First-principles data

With hybrid DFT (HSE06), we obtain for S on N's site in amorphous Si2N2O (mean over sites) (remark: this method missed its lab check in oxides; a learned potential made the glass; only 2 of 6 sites gave a value) a vertical (Franck–Condon) +1 → 0 transition level above the VBM of 4.72 eV and a vertical (Franck–Condon) +1 → 0 transition level below the CBM of 0.24 eV.
Calculations on a H interstitial (H_i) in lanthanum-silicon-oxygen glass (18.2 at.% La, 18.2 at.% Si and 63.6 at.% O) (mean across sites) with hybrid DFT (HSE06) (remark: this method missed its lab check; a learned potential made the glass) yield a vertical (Franck–Condon) -1 → 0 transition level above the VBM of 0.24 eV and a vertical (Franck–Condon) -1 → 0 transition level below the CBM of 5.65 eV.
Calculations on S on O's site in amorphous GeO2 (mean over sites) with hybrid DFT (HSE06) (remark: this method missed its lab check; a learned potential made the glass) yield a vertical (Franck–Condon) +1 → 0 transition level above the VBM of 2.48 eV, a vertical (Franck–Condon) +1 → 0 transition level below the CBM of 2.75 eV, a vertical (Franck–Condon) 0 → +1 transition level above the VBM of 0.11 eV, a vertical (Franck–Condon) 0 → +1 transition level below the CBM of 5.11 eV, a vertical (Franck–Condon) -1 → 0 transition level above the VBM of 3.72 eV and a vertical (Franck–Condon) -1 → 0 transition level below the CBM of 1.50 eV.
Calculations on interstitial Cu in amorphous Zr2Al2O7 (mean over sites) with hybrid DFT (HSE06) (remark: this method missed its lab check; a learned potential made the glass; only 3 of 6 sites gave a value) yield a vertical (Franck–Condon) 0 → +1 transition level above the VBM of 2.53 eV, a vertical (Franck–Condon) 0 → +1 transition level below the CBM of 2.79 eV, a vertical (Franck–Condon) 0 → -1 transition level above the VBM of 4.84 eV and a vertical (Franck–Condon) 0 → -1 transition level below the CBM of 0.48 eV.
Calculations on Pb on Nb's site in amorphous Nb2O5 (mean over sites) with hybrid DFT (HSE06) (remark: this method missed its lab check; a learned potential made the glass; only 1 of 6 sites gave a value) yield a vertical (Franck–Condon) -1 → 0 transition level above the VBM of 0.62 eV and a vertical (Franck–Condon) -1 → 0 transition level below the CBM of 3.61 eV.
Calculations on Zn at the Y position (ZnY) in yttrium-oxygen glass (40 at.% Y and 60 at.% O) (mean across sites) with hybrid DFT (HSE06) (remark: this method missed its lab check; a learned potential made the glass; only 1 of 6 sites gave a value) yield a vertical (Franck–Condon) -1 → 0 transition level above the VBM of -0.09 eV and a vertical (Franck–Condon) -1 → 0 transition level below the CBM of 5.50 eV.
With hybrid DFT (HSE06), we obtain for a native O interstitial (O_i) in titanium-oxygen glass (33.3 at.% Ti and 66.7 at.% O) (mean across sites) (remark: this method missed its lab check; a learned potential made the glass; only 1 of 6 sites gave a value) a vertical (Franck–Condon) -1 → 0 transition level above the VBM of 0.01 eV and a vertical (Franck–Condon) -1 → 0 transition level below the CBM of 4.26 eV.
With hybrid DFT (HSE06), we obtain for holes trapped by the film itself in hydrogenated amorphous silicon, with 10% H (mean across sites) (remark: this method missed its lab check in oxides; a learned potential made the glass) a vertical (Franck–Condon) +1 → 0 transition level above the VBM of 0.42 eV and a vertical (Franck–Condon) +1 → 0 transition level below the CBM of 1.05 eV.
With hybrid DFT (HSE06), we obtain for an Ag interstitial (Ag_i) in hafnium-oxygen glass (33.3 at.% Hf and 66.7 at.% O) (mean across sites) (remark: this method missed its lab check; a learned potential made the glass) a vertical (Franck–Condon) 0 → -1 transition level above the VBM of 5.14 eV, a vertical (Franck–Condon) 0 → -1 transition level below the CBM of 0.48 eV, a vertical (Franck–Condon) -1 → 0 transition level above the VBM of 2.84 eV and a vertical (Franck–Condon) -1 → 0 transition level below the CBM of 2.77 eV.
Calculations on As at the O position (AsO) in hafnium-silicon-oxygen glass (16.7 at.% Hf, 16.7 at.% Si and 66.7 at.% O) (mean across sites) with hybrid DFT (HSE06) (remark: this method missed its lab check; a learned potential made the glass) yield a vertical (Franck–Condon) +1 → 0 transition level above the VBM of 5.24 eV, a vertical (Franck–Condon) +1 → 0 transition level below the CBM of 0.72 eV, a vertical (Franck–Condon) 0 → +1 transition level above the VBM of 1.62 eV, a vertical (Franck–Condon) 0 → +1 transition level below the CBM of 4.32 eV, a vertical (Franck–Condon) 0 → -1 transition level above the VBM of 5.09 eV and a vertical (Franck–Condon) 0 → -1 transition level below the CBM of 0.85 eV.